Au5MoP4 (No. 2) / r2SCAN+rVV10 / formation energy per atom: -0.16 eV atom⁻¹
Cu3VTe2Se2 (Cmm2) / r²SCAN / formation energy per atom: -0.44 eV atom⁻¹
InSr (No. 63) / r²SCAN / formation energy per atom: -0.56 eV atom⁻¹
Hf3KO2 (No. 71) / PBEsol / formation energy per atom: -1.22 eV atom⁻¹
SmLu3O6 (Ia-3) / r²SCAN / formation energy per atom: -3.81 eV atom⁻¹
LuNb3O24P6 (No. 146) / r²SCAN / formation energy per atom: -2.72 eV atom⁻¹
In2MgTe4 (No. 87) / r²SCAN / formation energy per atom: -0.55 eV atom⁻¹
Ta3Te (No. 223) / LAK / formation energy per atom: 0.09 eV atom⁻¹